Calculated properties

aluminum arsenide (space group No. 216), vacancy-assisted diffusion of substitutional Mg on Al sites, zinc-blende, charge state -4; r²SCAN (remark: The guest and the vacancy have formal charges of one sign, so they may repel, and be kept together only by the definition; In r2SCAN a form with the empty site further from the guest, or the host further rearranged, lies up to 0.3 eV below the lowest compact form; The r2SCAN search in 216 sites also met a path whose top is at only about 1.5 eV); E_mig for 3D diffusion: 1.81 eV; maximum E_saddle among steps that move the dopant: 0.90 eV
hafnia (space group No. 29), vacancy-assisted diffusion of substitutional N on O sites, polar orthorhombic, charge state -1; HSE06 (remark: The program warned of excitonic_instability at the lowest form or on the highest hop, so an electronic state may not be the lowest; At the highest saddle the closed shell isn't the lowest electronic state; If the spin changes on the way, to 2 unpaired electrons, the barrier in HSE06 could be as low as 3.03 eV); migration energy barrier along the [0 0 1] direction: 3.17 eV; maximum E_saddle among steps that move the dopant: 3.02 eV